| formula | space group | functional | result |
|---|---|---|---|
| Cl3NaSn | R3c | r²SCAN+rVV10 | unit cell volume (hexagonal axes, 30 atoms) 849.0 Å³; volume per atom 28.30 Å³ |
| L10 PdPt | - | PET-MAD-S 1.6 (machine-learned potential) | unit cell volume (Z = 1) 30.27 Å³ |